trigonal CoPdAg2In (P3m1) was studied in r2SCAN, where its cell volume V (Z = 1) equals 91.13 Å³. VNi15Al4 (P4/mmm) was studied in r2SCAN, where its cell volume V (Z = 1) equals 218.4 Å³. Within r2SCAN, cubic BaPbTaNbO6 (F-43m) is found to have a cell volume V (40 atoms) of 542.6 Å³. Within PBEsol, tetragonal Y3ScPt4 (P4/mmm) is found to have a cell volume V of 157.8 Å³ and a number of atoms in the cell of 8. orthorhombic ZrP2 (Pnma) was studied in PET-OMat-S (machine-learned potential), where its cell volume V (Z = 4) equals 201.8 Å³ and its volume per atom equals 16.81 Å³. Within PBE, tetragonal ZrTiO4 (I-4m2) is found to have a cell volume V (12 atoms) of 157.6 Å³. cubic HfScIr2 (Fm-3m) was studied in CHGNet 0.3.0 (machine-learned potential), where its cell volume V (16 atoms) equals 278.5 Å³. Within r2SCAN, Na2TbScSe4 (P2/m) is found to have a cell volume V (8 atoms) of 195.0 Å³. Within revPBE+D3, γ′-Fe4N is found to have a cell volume V (Z = 1) of 53.00 Å³. monoclinic Cd2Sn2As3P (C2) was studied in LDA, where its cell volume V equals 422.6 Å³ and its number of formula units Z equals 2. trigonal WSnSe3Te (P3m1) was studied in rVV10, where its cell volume V equals 300.7 Å³ and its number of formula units Z equals 2. Within r2SCAN+rVV10, orthorhombic LiZnCl3 (Cmc2_1) is found to have a cell volume V of 425.6 Å³ and a number of atoms in the cell of 20. rhombohedral Lu3IrO (R-3c) was studied in PET-OMat-S (machine-learned potential), where its cell volume V (hexagonal axes) equals 562.9 Å³ and its number of formula units Z equals 6. hexagonal Ba6GeN2Te (P-6m2) was studied in MACE-MPA-0 (machine-learned potential), where its cell volume V equals 329.7 Å³ and its number of formula units Z equals 1. Within Stillinger-Weber (force field), trigonal Hg2SeTe (P3m1) is found to have a cell volume V (4 atoms) of 123.3 Å³. tetragonal WIr4 (I4/m) was studied in r2SCAN, where its cell volume V (Z = 2) equals 145.6 Å³. monoclinic GdCo3O6 (C2/m) was studied in r2SCAN+U, where its cell volume V equals 219.8 Å³ and its number of atoms in the cell equals 20. monoclinic Zn3SiGe2P6 (C2) was studied in B3LYP, where its cell volume V (24 atoms) equals 492.3 Å³. Within rev-vdW-DF2, monoclinic Sr2SbI3 (C2/m) is found to have a cell volume V of 1094 Å³ and a number of atoms in the cell of 24. orthorhombic SrNiRuSiGe (C222_1) was studied in HSE06, where its cell volume V (Z = 4) equals 356.8 Å³. Within PBE, RbAl2I7 (I41) is found to have a cell volume V (Z = 4) of 3682 Å³ and a volume per atom of 92.04 Å³. TiNbB2 (Amm2) was studied in r2SCAN, where its cell volume V (8 atoms) equals 87.95 Å³ and its volume per atom equals 10.99 Å³. Within r2SCAN, B2 RhIn is found to have a cell volume V of 32.89 Å³ and a number of formula units Z of 1. trigonal In2GaAlSb4 (P3m1) was studied in SevenNet-0 (machine-learned potential), where its cell volume V equals 266.2 Å³, its number of formula units Z equals 1 and its volume per atom equals 33.27 Å³.